Computed values

compound & space group & system & method & remark & magnetic moment per atom [μB per atom] \\
\hline
(100) Pu$_{2}$Pt$_{2}$In surface & P4/mbm & 7.6 Å thick layer & optB86b-vdW & not the ground state & 2.15 \\
MoCo$_{3}$Ni$_{3}$ & P4mm & - & DFT-r2SCAN & the magnetic order is undecided & 0.80 \\